Calculated properties

[SCAN] CsAgF4 [P4/mmm]: cell volume V = 110.0 Å³, number of formula units Z = 1
[r²SCAN+rVV10] Au5S4Sb [P-1, triclinic]: unit cell volume = 450.6 Å³, number of atoms in the cell = 20
[PET-OMAD-S (machine-learned potential)] Ge3Sn [P3m1, trigonal]: unit cell volume (8 atoms) = 205.3 Å³, volume per atom = 25.66 Å³
[r²SCAN+rVV10] BaBr2H6N2 [R-3m, rhombohedral]: cell volume (hexagonal axes) = 467.9 Å³, number of atoms in the cell = 33
[r2SCAN] intermetallic Y3NiIn3Sn2 [P-62m, hexagonal]: unit cell volume = 214.4 Å³, number of formula units Z = 1
[OFR2] calcium palladium copper phosphide (Ca2PdCuP2) [P-6m2, hexagonal]: cell volume (6 atoms) = 113.1 Å³
[PET-OMat-S (machine-learned potential)] tantalum chromium nitride (TaCrN2) [P3m1, trigonal]: conventional cell volume = 47.88 Å³, number of formula units Z = 1
[r2SCAN] Gd2GeO5 [Pnma, orthorhombic]: unit-cell volume (32 atoms) = 434.9 Å³, volume per atom = 13.59 Å³
[r2SCAN] intermetallic SrNiAuAg [R3m, rhombohedral]: cell volume V (hexagonal axes) = 271.2 Å³, number of formula units Z = 3
[r2SCAN] indium scandium nitride (InScN2) [Pmc21, orthorhombic]: unit cell volume = 120.1 Å³, number of formula units Z = 2, volume per atom = 15.01 Å³
[Stillinger-Weber (force field)] Hg2SSe2TeZn2 [R3m, rhombohedral]: unit cell volume (hexagonal axes, 24 atoms) = 621.8 Å³, volume per atom = 25.91 Å³
[vdW-DF-cx] nickel chromium sulfide (Ni2CrS4) [I-42m, tetragonal]: cell volume V (14 atoms) = 244.5 Å³, volume per atom = 17.46 Å³